Simulation summary

## K2Co(CO3)2·4H2O [P21/c], calculated at 300 K
r²SCAN+U+rVV10 results
lattice contribution to the thermal conductivity with 100 nm grains: 1.1 W/(m K)
constant-volume heat capacity: 2.18 MJ/(m³ K)